r2SCAN shifted to the HSE06 gap predicts that Zn₂SnGeP₄ (space group I4̄, tetragonal) has an index of refraction at 589 nm for light polarized perpendicular to the c-axis of 3.66 and a refractive index at 589 nm for light polarized along c of 3.67.
r2SCAN meta-GGA predicts that Ni₂Al₂Si (space group P3̄m1, trigonal) has a reflectance trough wavelength of 740 nm and a reflectance at the dip of 43 %.
SOGGA gives In₂BiSbTe₄ (space group P2/m, monoclinic) (remark: without LO-TO splitting) an ω_max(Γ) of 119 cm⁻¹.
r2SCAN meta-GGA gives Sr₂Ga₂Al₃ (space group C2/m, monoclinic) a shortest Al–Al bond length of 2.57 Å, a Ga–Al nearest-neighbor distance of 2.61 Å and a Sr–Ga nearest-neighbor distance of 3.31 Å.
r2SCAN+U predicts that KFeF₄ (potassium tetrafluoroferrate(III)) (space group Pnma, orthorhombic) has a density-of-states mass of conduction electrons of 42 m_0, an effective conduction band density of states (300 K) of 6.9e+21 cm^-3, a spacing of the two lowest conduction bands in the spin channel of the CBM of 0.00 eV, a hole effective mass mh* of 5.4 m_0, an effective hole mass for density of states calculations of 7.1 m_0 and a valence band effective density of states Nv at 300 K of 4.8e+20 cm^-3.
r2SCAN meta-GGA gives Na4Li4HfSnO8 (space group P-1) a mean atomic volume of 11.8 A^3/atom.
r2SCAN shifted to the HSE06 gap gives alpha-sodium tetrahydroaluminate an index of refraction at 589 nm for light polarized perpendicular to the c-axis of 1.75 and a refractive index at 589 nm for light polarized along c of 1.76.
DFT (PBEsol) predicts that the (101) surface of TiTa4Nb5 (space group P4/mmm) (9.6 Å film) has a WF of 3.78 eV.
r2SCAN meta-GGA gives CdSb₂Se₄ (space group C2/m, monoclinic) a theoretical density of 5.60 g/cm3, a decomposition energy ΔEd (compound minus competing phases) of 16 meV per atom and an atomization energy per atom of 2.73 eV atom⁻¹.
r2SCAN meta-GGA gives PdCuZn₆ (space group R3̄m, rhombohedral) an ε″ (interband, 0.5 eV) of 18, an ε″ (interband, 0.75 eV) of 11, an ε″ (interband, 1 eV) of 4.7, an ε″ (interband, 1.25 eV) of 4.3, an ε″ (interband, 1.5 eV) of 5.1 and an ε″ (interband, 2 eV) of 16.
r2SCAN with HSE06 band edges gives antisite Si on the Al sublattice in MgAl₂SiN₄ (space group I4̄2m, tetragonal) (in the growth that favours it most) a defect formation energy E^f for a mid-gap Fermi level of -0.73 eV.
r2SCAN meta-GGA predicts that Nb6CoRu (space group Pm-3) has a magnitude of e²qQ/h at the Co site of 6.09 MHz and a frequency of the uppermost Co NQR line of 1.27 MHz.
r2SCAN meta-GGA gives Na2CeCuF8 (space group P-1) a hole effective mass along the a axis of 2.1 m_0.
r2SCAN+rVV10 predicts that Ba₆IrN (space group C2/m, monoclinic) has an electric field gradient asymmetry η at the nitrogen nucleus of 0.67.
HSE12s predicts that Ag₄Fe₂Sn₂Se₇S (space group Pm, monoclinic) (at 2 GPa) has a calculated minimum direct energy gap of 1.286 eV and a largest atomic spin magnetic moment of 3.597 Bohr magnetons.
r2SCAN meta-GGA gives TmMnGe (space group Pnma) (remark: metallic, and in good metals electrons carry most of the heat) a B/G of 1.41, a longitudinal sound velocity of 4.43 km s⁻¹, a S-wave velocity VS of 2.68 km s⁻¹, a mean sound velocity vm of 2.96 km s⁻¹, a ΘD of 329 K and a κL,min of 0.76 W m-1 K-1.
r2SCAN meta-GGA gives Pt₂Ag₅Au₅ (space group C2/m, monoclinic) an ε1 at 633 nm of -9.3 and an imaginary permittivity ε″ at 633 nm of 13.
HSE06 hybrid DFT predicts that RbFeSe₂ (space group C2/c, monoclinic) has a calculated smallest direct band-gap energy Eg,dir of 2.31 eV.
HSE06 hybrid DFT predicts that a complex of F replacing O and La replacing Zr in zircon-type ZrSiO₄ (remark: F_O–La_Zr(-2) has rearranged away from the named sites; the host may rearrange around F_O–La_Zr(-2); the host may rearrange around F_O(-1)) has a complex binding energy (isolated defects minus complex) for Fermi level at the host's own trapped electron's level of 0.02 eV.
LDA+U gives Rb₂MgCl₂Br₂ (space group I4/mmm, tetragonal) a calculated band gap Eg of 3.99 eV.
r2SCAN with HSE06 band edges gives antisite Ge on the Li sublattice in Li₄GeO₄ (lithium orthogermanate) (space group Cmcm, orthorhombic) (site 8e at 0.16 0 0) (remark: further charges may be stable) a zero-phonon line (ZPL) for electron capture at q = +3 of 3.59 eV, a relaxation energy for electron capture in charge state +3 of 1.33 eV, a mean energy of the phonons coupled to electron capture by a center of charge +3 of 56 meV, a lower limit of the Huang-Rhys parameter for electron capture at q = +3 of 23.9, a classical NMP barrier (e⁻ capture, initial charge state +3) of 0.96 eV and a free-to-bound emission peak (radiative electron capture, initial q = +3) of 2.26 eV.
r2SCAN+rVV10 with HSE06 band edges predicts that Li on Mg's site in Mg2Al2Se5 (space group P-3m1) (in the growth that favours it most) (remark: further charges may be stable) has a defect formation energy E^f for a mid-gap Fermi level of 0.42 eV.
r2SCAN meta-GGA predicts that Sr₂Pt (space group P6̄2m, hexagonal) has a Sr 4d PDOS at EF (states/eV/Sr atom) of 0.17 and a Pt 5d PDOS at EF (states/eV/Pt atom) of 0.040.
LDA+U gives NiF3 (space group Pm-3m) (on the lattice of TiF3) an average DOS within approximately ±0.2 eV of the Fermi level of 0.802 states/eV per atom, a mean magnitude of the group velocity on the Fermi surface of 1.792 10⁵ m/s, a spin polarization around the Fermi energy of 81.36 % and a largest atomic spin magnetic moment of 1.537 Bohr magnetons.
r2SCAN meta-GGA predicts that the (001) facet of YAgSe₂ (space group P2₁2₁2₁, orthorhombic) (top layer Se, then YAg, Se and Se) has an outward displacement of the outermost Se atoms relative to the slab centre of 0.16 Å.
PBEsol+D3(BJ) predicts that 2H-silver aluminium oxide (+2% uniaxial strain along [0001]) has a calculated minimum direct energy gap of 2.352 eV.
DFT (PBEsol) predicts that Cd₂InBiO₆ (space group R3, rhombohedral) has a mean atomic volume of 13.3 A^3/atom.
r2SCAN+rVV10 gives ZnAu₂I₄ (space group I4̄2m, tetragonal) a formation energy relative to the convex hull of 111 meV per atom, an atomization energy per atom of 2.36 eV atom⁻¹, a theoretical density of 6.77 g/cm3 and a formation energy with SOC of -0.166 eV atom⁻¹.
HSE06 hybrid DFT predicts that a complex of Ga replacing Cd and a vacant Cd site in CdTe (cadmium(II) telluride) has a complex binding energy (isolated defects minus complex) for EF at the VBM of 0.23 eV, a complex binding energy (isolated defects minus complex) for EF at midgap of 0.66 eV, a complex binding energy (isolated defects minus complex) for EF at the CBM of 0.66 eV and a complex binding energy (isolated defects minus complex) for neutral defects of 1.30 eV.
r2SCAN meta-GGA gives the (101) facet of Ta₂Cr₂C₃ (space group C2/m, monoclinic) a γ_surf of 2.03 J/m^2.
r2SCAN meta-GGA gives Ba₆Sr₅Ca (space group Immm, orthorhombic) a bulk modulus B of 10 GPa.
r2SCAN meta-GGA predicts that VNiPt₃ (space group C2/c, monoclinic) has a density of states at the Fermi level with spin-orbit coupling of 1.04 per eV per atom and a cohesive energy including spin-orbit coupling of 5.31 eV atom⁻¹.